{"compound": "W9C4", "space_group": "R32", "method": "r2SCAN meta-GGA", "cell volume (hexagonal axes) [Å³]": 994.5, "number of formula units Z": 6}
{"compound": "CuPt-ordered GaP0.5As0.5", "method": "GFN1-xTB (tight binding)", "volume of the conventional unit cell (hexagonal axes, 12 atoms) [Å³]": 277.9}
{"compound": "SnAl2ZnN4", "space_group": "Pm", "method": "r2SCAN meta-GGA", "unit cell volume [Å³]": 95.33, "number of atoms in the cell": 8}
{"compound": "WSrO4", "space_group": "I4_1/amd", "method": "r2SCAN+rVV10", "conventional cell volume [Å³]": 400.3, "number of formula units Z": 4}
{"compound": "AlTi6P2", "space_group": "P-62m", "method": "r2SCAN meta-GGA", "unit cell volume [Å³]": 139.4, "number of formula units Z": 1}
{"compound": "thortveitite (Sc2Si2O7)", "method": "rigid-ion Morse (force field)", "volume of the conventional unit cell [Å³]": 256.4, "number of formula units Z": 2}
{"compound": "BaFeSi2O6", "space_group": "C2/c", "method": "r2SCAN+U", "volume of the conventional unit cell [Å³]": 501.2, "number of formula units Z": 4, "volume per atom [Å³]": 12.53}
{"compound": "PbCsCl3", "space_group": "R-3c", "method": "DFT (PBEsol)", "unit cell volume (hexagonal axes, 30 atoms) [Å³]": 1035}
{"compound": "Ir3Re", "space_group": "P6_3/mmc", "method": "PET-OMat-S (machine-learned potential)", "unit cell volume (8 atoms) [Å³]": 116.5}
{"compound": "Ta4Au2N3", "space_group": "P6_3/mmc", "method": "DFT (PBEsol)", "unit cell volume [Å³]": 231.5, "number of atoms in the cell": 18}
{"compound": "ordered HgS0.25Se0.5Te0.25", "space_group": "P3m1", "method": "DFT (PBEsol)", "unit cell volume [Å³]": 471.3, "number of atoms in the cell": 16}
{"compound": "CaLiBN2", "space_group": "I-4m2", "method": "r2SCAN meta-GGA", "volume of the unit cell [Å³]": 161.4, "number of atoms in the cell": 10}
{"compound": "Y2SiTe", "space_group": "I4_1/amd", "method": "r2SCAN meta-GGA", "cell volume V [Å³]": 440.3, "number of formula units Z": 4, "volume per atom [Å³]": 27.52}
{"compound": "ScCsS2", "space_group": "R-3m", "method": "r2SCAN meta-GGA", "unit cell volume (hexagonal axes, Z = 3) [Å³]": 312.4}
{"compound": "Sr3Ca4Au4", "space_group": "Immm", "method": "r2SCAN meta-GGA", "cell volume V [Å³]": 677.8, "number of atoms in the cell": 22}
{"compound": "MoMgBr6", "space_group": "R-3", "method": "DFT (PBEsol)", "unit cell volume (hexagonal axes, 24 atoms) [Å³]": 629.1}